crystal & symmetry & functional & remark & result \\
\hline
Sr$_{6}$Fe(CN$_{2}$)$_{2}$N$_{3}$ & P2$_{1}$2$_{1}$2, No. 18 & r2SCAN and PBEsol+U & signs depend on the cell's orientation & piezoelectric strain coefficient (d14) -18.9 pC/N; piezoelectric strain coefficient (d25) -12.7 pC/N; piezoelectric strain coefficient (d36) -10.0 pC/N \\
copper zinc gallium telluride (CuZn$_{2}$GaTe$_{4}$) & I$\bar{4}$2m, No. 121 & r2SCAN+rVV10 and r2SCAN & signs depend on the cell's orientation & piezoelectric strain coefficient (d14) -1.9 pC/N; piezoelectric strain coefficient (d36) -1.8 pC/N \\
AgB$_{2}$O$_{4}$ & I$\bar{4}$2d, No. 122 & r2SCAN and HSE06 & signs depend on the cell's orientation & piezoelectric strain coefficient (d14) 1.5 pC/N; piezoelectric strain coefficient (d36) 2.3 pC/N \\
zirconium palladium gallium antimonide (Zr$_{2}$Pd$_{2}$GaSb) & I$\bar{4}$2d, No. 122 & DFT-r2SCAN & signs depend on the cell's orientation & piezoelectric strain coefficient (d14) -4.5 pC/N; piezoelectric strain coefficient (d36) -3.8 pC/N \\
CuAlS2 & P-4m2 & DFT-r2SCAN & signs depend on the cell's orientation & piezoelectric strain coefficient (d15) -1.6 pC/N; piezoelectric strain coefficient (d31) -1.1 pC/N \\
ordered Mg$_{0.75}$Hg$_{0.25}$O & Pmn2$_{1}$, No. 31 & DFT-r2SCAN & signs depend on the cell's orientation & piezoelectric strain coefficient (d15) -13.8 pC/N; piezoelectric strain coefficient (d24) -14.1 pC/N; piezoelectric strain coefficient (d31) -7.2 pC/N; piezoelectric strain coefficient (d32) -8.0 pC/N; piezoelectric strain coefficient (d33) 15.1 pC/N \\
BaAu$_{2}$SnSe$_{3}$S & P1, No. 1 & r2SCAN+rVV10 and r2SCAN & signs depend on the cell's orientation & piezoelectric strain coefficient (d31) 0.4 pC/N; piezoelectric strain coefficient (d32) -2.5 pC/N; piezoelectric strain coefficient (d33) 2.4 pC/N; piezoelectric strain coefficient (d34) -3.0 pC/N; piezoelectric strain coefficient (d35) -4.2 pC/N; piezoelectric strain coefficient (d36) -0.3 pC/N \\
CsH2PO4 & P21 & DFT-r2SCAN & signs depend on the cell's orientation & piezoelectric strain coefficient (d14) -0.1 pC/N; piezoelectric strain coefficient (d16) -2.0 pC/N; piezoelectric strain coefficient (d21) -0.3 pC/N; piezoelectric strain coefficient (d22) 1.5 pC/N; piezoelectric strain coefficient (d23) -4.0 pC/N; piezoelectric strain coefficient (d25) 5.8 pC/N \\
Ga$_{2}$SeS$_{2}$ & I4$_{1}$md, No. 109 & r2SCAN+rVV10 and r2SCAN & signs depend on the cell's orientation & piezoelectric strain coefficient (d15) -3.1 pC/N; piezoelectric strain coefficient (d31) -1.7 pC/N; piezoelectric strain coefficient (d33) 2.0 pC/N \\
AgInGeSe$_{4}$ & I$\bar{4}$, No. 82 & r2SCAN+rVV10 and r2SCAN & signs depend on the cell's orientation & piezoelectric strain coefficient (d14) 7.2 pC/N; piezoelectric strain coefficient (d15) 0.6 pC/N; piezoelectric strain coefficient (d31) -0.6 pC/N; piezoelectric strain coefficient (d36) 3.9 pC/N \\
WOF3 & P212121 & r2SCAN+U and HSE06 & signs depend on the cell's orientation & piezoelectric strain coefficient (d14) -2.4 pC/N; piezoelectric strain coefficient (d25) -2.7 pC/N; piezoelectric strain coefficient (d36) 1.6 pC/N \\
Ag2MgSnTe4 & I-42m & r2SCAN+rVV10 and r2SCAN & signs depend on the cell's orientation & piezoelectric strain coefficient (d14) -5.4 pC/N; piezoelectric strain coefficient (d36) -5.8 pC/N \\
ordered Mg$_{0.5}$Cd$_{0.5}$SiP$_{2}$ & I$\bar{4}$, No. 82 & DFT-r2SCAN & signs depend on the cell's orientation & piezoelectric strain coefficient (d14) 2.8 pC/N; piezoelectric strain coefficient (d15) 0.6 pC/N; piezoelectric strain coefficient (d31) 0.9 pC/N; piezoelectric strain coefficient (d36) 2.7 pC/N \\
MgGaAlTe2Se2 & P1 & r2SCAN+rVV10 and r2SCAN & signs depend on the cell's orientation & piezoelectric strain coefficient (d21) 1.0 pC/N; piezoelectric strain coefficient (d22) -1.6 pC/N; piezoelectric strain coefficient (d23) 0.5 pC/N; piezoelectric strain coefficient (d24) -0.7 pC/N; piezoelectric strain coefficient (d25) 3.6 pC/N; piezoelectric strain coefficient (d26) -0.3 pC/N \\